Calculated properties

Calculations on La₃FeO₆ in No. 36 with r2SCAN+U yield a theoretical minimum vertical gap between the valence and conduction bands of 3.64 eV.
Calculations on PbThI₆ in No. 163 with HSE yield a theoretical minimum vertical gap between the valence and conduction bands of 3.21 eV.